Computed values

crystal & space group & functional & result \\
\hline
Ti$_{2}$OSe$_{2}$ & I4/mmm, no. 139 & HSE06+D3 & calculated direct band gap 0.90 eV; D$_{calc}$ 5.05 g/cm³ \\
AgAuSc$_{2}$O$_{4}$ & P-6m2, no. 187 & HSE & calculated direct band gap 3.04 eV; calculated band gap in the presence of spin-orbit coupling 2.51 eV; D$_{calc}$ 6.88 g/cm³; decomposition energy (negative if stable) 9 meV/atom \\